| compound | symmetry | theory | remark | result |
|---|---|---|---|---|
| Zr26Pd27Sn25 | R3 | r²SCAN | - | cell volume (hexagonal axes) 5003 Å³; number of atoms in the cell 234 |
| yttrium chromium oxide Y2CrO6 | P4_2/nnm, no. 134 | r²SCAN | - | unit-cell volume 243.4 Å³; number of formula units Z 2 |
| cesium lead iodide CsPbI3 | Amm2, no. 38 | GGA-PBE | doubtful | unit cell volume (Z = 4) 1018 Å³ |
| rubidium iron fluoride Rb2FeF6 | C2/m, no. 12 | r2SCAN+U | - | conventional cell volume 282.8 Å³; number of formula units Z 2 |
| magnesium zinc oxide Mg2Zn5O7 | R3m, no. 160 | GGA-PBEsol | - | volume of the unit cell (hexagonal axes) 496.2 Å³; number of formula units Z 3 |
| C6Cl4O2 | P2_1/c, no. 14 | rVV10 | - | unit cell volume 391.9 Å³; number of atoms in the cell 24; volume per atom 16.33 Å³ |
| GeSb2Se4 | R3m, no. 160 | rVV10 | - | unit cell volume (hexagonal axes) 572.3 Å³; number of atoms in the cell 21 |
| In4GaPAs4 | R3m, no. 160 | HISS | - | unit cell volume (hexagonal axes, 30 atoms) 786.8 Å³ |
| IrSeF | R3m | vdW-DF3-opt1 | - | unit cell volume (hexagonal axes, 9 atoms) 153.7 Å³; volume per atom 17.08 Å³ |
| cesium rubidium potassium hydride CsRb2KH4 | P4/mmm, no. 123 | GGA-PBEsol | - | cell volume 212.8 Å³; number of formula units Z 1; volume per atom 26.61 Å³ |
| KAuO | I4/mmm | r²SCAN | - | conventional cell volume 519.6 Å³; number of atoms in the cell 24 |
| Mn2WSi | Ama2 | MACE-MPA-0 (machine-learned potential) | - | unit cell volume (16 atoms) 199.5 Å³ |
| KBa2SbO | P4/mmm, no. 123 | MACE-MPA-0+D3(BJ) (machine-learned potential) | - | cell volume V (Z = 1) 152.0 Å³ |
| La2Ni4AsP3 | P-4m2, no. 115 | r²SCAN | - | conventional cell volume 158.0 Å³; number of formula units Z 1 |
| RbICl2 | P21/c | r2SCAN+rVV10 | - | unit cell volume 271.0 Å³; number of formula units Z 2 |
| magnesium palladium antimonide Mg4Pd5Sb4 | R3m, no. 160 | r2SCAN+rVV10 | - | volume of the unit cell (hexagonal axes, Z = 3) 758.5 Å³; volume per atom 19.45 Å³ |
| lanthanum magnesium zirconium oxide La2MgZrO6 | P2_1/c, no. 14 | HSE | - | unit-cell volume (Z = 2) 264.0 Å³ |
| InIr2O6 | P21/m | r²SCAN | - | unit cell volume (Z = 2) 206.8 Å³ |
| As2I2F11 | C2 | r2SCAN+D3(BJ) | - | unit-cell volume (30 atoms) 477.7 Å³; volume per atom 15.92 Å³ |
| ZnCd2Sb2P4 | P-42m, no. 111 | SevenNet-0 (machine-learned potential) | - | conventional cell volume 232.0 Å³; number of formula units Z 1 |
| HfGeO4 | Fmmm, no. 69 | GGA-PBEsol | - | cell volume V (48 atoms) 1239 Å³ |
| intermetallic Ni2NbSn | Fm-3m, no. 225 | GGA-PBE | - | unit cell volume 238.4 Å³; number of atoms in the cell 16 |
| yttrium beryllium zinc silicide Y2BeZn2Si | P3m1, no. 156 | r²SCAN | - | volume of the unit cell (6 atoms) 112.4 Å³ |
| TaV3CN | Cm | PET-OMat-S (machine-learned potential) | - | unit cell volume (12 atoms) 139.3 Å³ |